Simulation summary

We ran DFT (r2SCAN) on sodium beryllium chloride (Na2BeCl4) (#62) and found that its convex hull distance ΔE_hull is 0.0 meV atom⁻¹, its E_coh is 3.52 eV per atom and its calculated density is 2.00 g/cc.

We ran r²SCAN+rVV10 on calcium cerium thorium phosphide (Ca3CeTh2P6) (#12) and found that its convex hull distance ΔE_hull is 1 meV atom⁻¹, its E_coh is 5.34 eV per atom, its calculated density is 5.01 g/cc and its heat of formation with spin-orbit effects included is -1.590 eV per atom.

When barium strontium rhenium nitride (Ba3SrRe2N6) (#164) is calculated with DFT (r2SCAN), the convex hull distance ΔE_hull is 0.0 meV atom⁻¹, the E_coh is 5.26 eV per atom, the calculated density is 6.09 g/cc and the heat of formation with spin-orbit effects included is -0.936 eV per atom.

When C5H9LuN2O8 (C2221) is calculated with r²SCAN+rVV10, the convex hull distance ΔE_hull is 121 meV atom⁻¹, the E_coh is 4.94 eV per atom and the calculated density is 2.69 g/cc.

In the lab, La2Te3 (I-43d) shows a cohesive energy of 4.76 eV per atom (heats of formation) and a formation enthalpy of -187.5 kcal/mol (298 K). In the lab, La2Te3 (Th3P4-defect structure, I-43d) shows a density of 6.6 g/cm³. When La2Te3 (I-42d) is calculated with r²SCAN+rVV10, the convex hull distance ΔE_hull is 10 meV atom⁻¹, the E_coh is 5.07 eV per atom, the calculated density is 6.50 g/cc and the heat of formation with spin-orbit effects included is -1.868 eV per atom.

When HgI2Cl (P1) is calculated with r²SCAN+rVV10, the convex hull distance ΔE_hull is 28 meV atom⁻¹, the E_coh is 1.65 eV per atom, the calculated density is 5.67 g/cc and the heat of formation with spin-orbit effects included is -0.409 eV per atom.

We ran DFT (r2SCAN) on Li2HgZrF8 (I-4) and found that its convex hull distance ΔE_hull is 0.0 meV atom⁻¹, its E_coh is 4.54 eV per atom, its calculated density is 5.42 g/cc and its heat of formation with spin-orbit effects included is -3.173 eV per atom.

When MnGa2I2Cl6 (C2/m) is calculated with r²SCAN+U+rVV10, the convex hull distance ΔE_hull is 5 meV atom⁻¹, the calculated density is 3.35 g/cc and the heat of formation with spin-orbit effects included is -1.205 eV per atom.

We ran DFT (r2SCAN) on barium silver rhodium fluoride (BaAgRhF6) (#149) and found that its convex hull distance ΔE_hull is 59 meV atom⁻¹, its E_coh is 4.20 eV per atom and its calculated density is 4.87 g/cc.

We ran r²SCAN+rVV10 on Cs2VAs2 (Ibam) and found that its convex hull distance ΔE_hull is 0.0 meV atom⁻¹, its E_coh is 3.20 eV per atom and its calculated density is 4.40 g/cc.

Experimentally, Pb2O3 (P21/c) has a formation enthalpy of -491.7 kJ/mol (298 K). Experimentally, Pb2O3 (monoclinic, P21/c) has a density of 10.05 g/cm³. When lead oxide (Pb2O3) (#63) is calculated with r²SCAN+rVV10, the convex hull distance ΔE_hull is 16 meV atom⁻¹, the E_coh is 4.09 eV per atom, the calculated density is 10.21 g/cc and the heat of formation with spin-orbit effects included is -1.028 eV per atom.

When NiSiSe (Pca21) is calculated with DFT (r2SCAN), the convex hull distance ΔE_hull is 202 meV atom⁻¹, the E_coh is 4.27 eV per atom and the calculated density is 5.96 g/cc.

We ran r²SCAN+U on V2O3F3 (#1) and found that its convex hull distance ΔE_hull is 17 meV atom⁻¹ and its calculated density is 3.46 g/cc.

When CuCd(AsO4)(OH) (#62) is calculated with r²SCAN+U, the convex hull distance ΔE_hull is 0.0 meV atom⁻¹ and the calculated density is 5.58 g/cc.

When Pb2V3O9 (Cc) is calculated with r²SCAN+U, the convex hull distance ΔE_hull is 5 meV atom⁻¹, the calculated density is 6.17 g/cc and the heat of formation with spin-orbit effects included is -2.124 eV per atom.

When Ca3Si8P14 (P21/c) is calculated with DFT (r2SCAN), the convex hull distance ΔE_hull is 0.0 meV atom⁻¹, the E_coh is 4.13 eV per atom and the calculated density is 2.51 g/cc.

When melilite-type Na2LiBe2F7 is calculated with DFT (r2SCAN), the convex hull distance ΔE_hull is 4 meV atom⁻¹, the E_coh is 4.77 eV per atom and the calculated density is 2.49 g/cc.

We ran r²SCAN+rVV10 on Ba3O2At2 (C2/m) and found that its convex hull distance ΔE_hull is 22 meV atom⁻¹, its calculated density is 6.11 g/cc and its heat of formation with spin-orbit effects included is -2.397 eV per atom.

We ran DFT (r2SCAN) on zirconium titanium tin oxide (ZrTiSnO6) (#102) and found that its convex hull distance ΔE_hull is 62 meV atom⁻¹, its E_coh is 6.33 eV per atom, its calculated density is 5.54 g/cc and its heat of formation with spin-orbit effects included is -2.915 eV per atom.

When copper tantalum oxide (Cu2Ta4O11) (#15) is calculated with DFT (r2SCAN), the convex hull distance ΔE_hull is 34 meV atom⁻¹, the E_coh is 6.77 eV per atom, the calculated density is 8.18 g/cc and the heat of formation with spin-orbit effects included is -2.597 eV per atom.

When C11H13FN2O5 (#2) is calculated with r²SCAN+rVV10, the convex hull distance ΔE_hull is 272 meV atom⁻¹, the E_coh is 4.78 eV per atom and the calculated density is 1.65 g/cc.

When sodium gold indium oxide (Na3AuIn3O8) (#12) is calculated with DFT (r2SCAN), the convex hull distance ΔE_hull is 67 meV atom⁻¹, the E_coh is 3.93 eV per atom, the calculated density is 6.22 g/cc and the heat of formation with spin-orbit effects included is -1.495 eV per atom.

When lithium indium niobium chloride (LiInNb3Cl9) (#2) is calculated with DFT (r2SCAN), the convex hull distance ΔE_hull is 0.0 meV atom⁻¹, the E_coh is 4.06 eV per atom and the calculated density is 3.65 g/cc.

We ran r²SCAN+rVV10 on Tl2HfCl4F2 (#12) and found that its convex hull distance ΔE_hull is 45 meV atom⁻¹, its E_coh is 4.33 eV per atom, its calculated density is 6.00 g/cc and its heat of formation with spin-orbit effects included is -2.242 eV per atom.

When MgCd(AsO4)F (#15) is calculated with DFT (r2SCAN), the convex hull distance ΔE_hull is 0.0 meV atom⁻¹, the E_coh is 4.36 eV per atom and the calculated density is 5.13 g/cc.

When perovskite CaTcO3 is calculated with DFT (r2SCAN), the convex hull distance ΔE_hull is 0.0 meV atom⁻¹, the E_coh is 5.81 eV per atom and the calculated density is 5.33 g/cc.

When CaSbO3 (R3) is calculated with DFT (r2SCAN), the convex hull distance ΔE_hull is 136 meV atom⁻¹, the E_coh is 4.84 eV per atom, the calculated density is 5.00 g/cc and the heat of formation with spin-orbit effects included is -2.198 eV per atom.

When bismuth indium sulfide (Bi2In4S9) (#11) is calculated with r²SCAN+rVV10, the convex hull distance ΔE_hull is 4 meV atom⁻¹, the E_coh is 3.56 eV per atom, the calculated density is 5.50 g/cc and the heat of formation with spin-orbit effects included is -0.628 eV per atom.

When Cm2SCl4 (#15) is calculated with DFT (r2SCAN), the convex hull distance ΔE_hull is 4 meV atom⁻¹, the E_coh is 4.73 eV per atom, the calculated density is 6.43 g/cc, the net magnetic moment is 0.00 μB per formula unit and the heat of formation with spin-orbit effects included is -2.463 eV per atom.

We ran DFT (r2SCAN) on Cs2BaPu3O12 (P-1) and found that its convex hull distance ΔE_hull is 1 meV atom⁻¹, its E_coh is 5.24 eV per atom, its calculated density is 6.75 g/cc and its heat of formation with spin-orbit effects included is -2.703 eV per atom.

When C2H4N12 (#14) is calculated with r²SCAN+rVV10, the convex hull distance ΔE_hull is 494 meV atom⁻¹, the E_coh is 4.23 eV per atom and the calculated density is 1.74 g/cc.

We ran r²SCAN+rVV10 on C26H8F2N4S4 (P-1) and found that its convex hull distance ΔE_hull is 379 meV atom⁻¹, its E_coh is 5.62 eV per atom and its calculated density is 1.76 g/cc.